First-principles data

| Compound | Space group | System | Functional | Magnetization M [μB per atom] |
|---|---|---|---|---|
| lanthanum manganese germanide LaMnGe | P4/nmm | -1% strain applied along the [001] axis | HSE06 | 1.26 |
| K2AgVSe4 | Fddd | - | r2SCAN | 0.00 |